Computed values

At the r2SCAN level, CaIn2 (P63/mmc) shows a vibrational Helmholtz energy A_vib at 50 K of 21 meV/atom, a vibrational Helmholtz energy A_vib at 100 K of 16 meV/atom, a vibrational Helmholtz energy A_vib at 200 K of -10 meV/atom, a vibrational Helmholtz energy A_vib at 298 K of -47 meV/atom, a vibrational Helmholtz energy A_vib at 600 K of -205 meV/atom and a vibrational Helmholtz energy A_vib at 1000 K of -475 meV/atom. At the r2SCAN level, ZnCdVN3 (Cm) (with the lattice vectors of ZnCdTaN3) shows an energy at which optical absorption first reaches 10 per micrometre of 2.122 eV, a reflectance at 589 nm of 33.97 %, a n at 589 nm of 3.740, an optical constant k at λ = 589 nm of 0.434, a n at 193 nm of 1.626 and an optical constant k at λ = 193 nm of 1.778. At the r2SCAN level, Zr2Ru (P4/mmm) shows a Fermi-level density of states of 0.57 per eV per atom. At the r2SCAN with HSE06 band edges level, the point defect N_O in β-Sb2O3 (8e (0.15, 0.06, 0.86), under optimal growth conditions for forming this defect) shows a formation energy with the Fermi level at midgap of 1.85 eV.